Computed values

[HSE06] B0.875Ga0.125N (P63/mmc), random alloy (remark: The cell didn't keep the structure that is given, since its atoms moved up to 1.2 Å from their sites, so its values are those of a distorted form): calculated band gap with spin-orbit coupling = 5.19 eV
[PET-OMat-S (machine-learned potential)] FePd6Cu (P4/mmm, #123): volume = 15 Å³ per atom
[r²SCAN] cryolite-type K3YF6 (P2_1/c, #14): field gradient Vzz (Y) = 2.38 ×10²¹ V/m², field gradient's asymmetry (Y) = 0.39
[r²SCAN] Zn2SnS4 (P-42m, #111): hole mass (in the ab plane) = 1.0 m_e, hole mass (along c) = 0.83 m_e